formula	symmetry	functional	result
AlI$_2$Br	No. 12	r2SCAN+D3(BJ)	volume of the conventional unit cell (Z = 4) 666.6 Å³; volume per atom 41.66 Å³
rock-salt TiN	-	PET-MAD-S 1.6 (machine-learned potential)	volume of the conventional unit cell 76.31 Å³; number of atoms in the cell 8
Mg$_4$TiSnO$_8$	No. 216	rigid-ion Morse (force field)	volume of the conventional unit cell (Z = 4) 628.8 Å³
LuGaTe$_3$	No. 36	HSE06+D3(BJ)	volume of the conventional unit cell 623.4 Å³; number of formula units Z 4
Ca$_2$AgGa	No. 225	r²SCAN	volume of the conventional unit cell (16 atoms) 394.6 Å³
LiAlBr4	P-4m2	PBE+D3(BJ)	volume of the conventional unit cell (Z = 1) 147.2 Å³
WCoNi$_2$Al$_4$	No. 123	r²SCAN	volume of the conventional unit cell 101.7 Å³; number of formula units Z 1
BLaO5Zr	#15	GGA-PBE	volume of the conventional unit cell 399.0 Å³; number of atoms in the cell 32; volume per atom 12.47 Å³
NbTaS$_2$Se$_2$	No. 12	rev-vdW-DF2	volume of the conventional unit cell 246.5 Å³; number of formula units Z 2
Ga$_2$Al$_3$Sb$_5$	No. 5	PET-OMAD-S (machine-learned potential)	volume of the conventional unit cell 577.8 Å³; number of formula units Z 2
CaZrCu2	P4/mmm	r²SCAN	volume of the conventional unit cell 78.45 Å³; number of atoms in the cell 4
MgCu2SnS4	I-42m	HSE	volume of the conventional unit cell (Z = 2) 334.5 Å³
MgSnZnSe$_3$	No. 156	PET-OMat-S (machine-learned potential)	volume of the conventional unit cell 136.2 Å³; number of formula units Z 1
Ru$_3$PtPdNi$_7$	No. 47	GGA-PBEsol	volume of the conventional unit cell (Z = 1) 143.1 Å³
RbMgAgTe$_2$	No. 119	AM05	volume of the conventional unit cell (Z = 2) 316.7 Å³
Hg$_{24}$(B$_3$O$_6$)$_3$(BO$_3$)$_5$	No. 146	r²SCAN	volume of the conventional unit cell (hexagonal axes) 3621 Å³; number of formula units Z 3
W$_2$STe$_3$	No. 6	rev-vdW-DF2	volume of the conventional unit cell 297.0 Å³; number of atoms in the cell 12
Hg3Sb	Fm-3m	PET-OMAD-S (machine-learned potential)	volume of the conventional unit cell (16 atoms) 384.0 Å³
Sb	No. 191	GGA-PBE	volume of the conventional unit cell 82.56 Å³; number of atoms in the cell 3
Ca$_2$PtNiO$_6$	No. 148	GGA-PBEsol	volume of the conventional unit cell (hexagonal axes, Z = 3) 323.9 Å³; volume per atom 10.80 Å³
B1 ScN	-	GGA-PBE	volume of the conventional unit cell (Z = 4) 91.79 Å³
AgPt	No. 164	DFT-LDA	volume of the conventional unit cell (Z = 2) 60.96 Å³; volume per atom 15.24 Å³
NbCo$_3$Al$_2$	No. 123	DFT-LDA	volume of the conventional unit cell 70.40 Å³; number of atoms in the cell 6
TiSiC$_2$	No. 186	TPSS	volume of the conventional unit cell (8 atoms) 94.15 Å³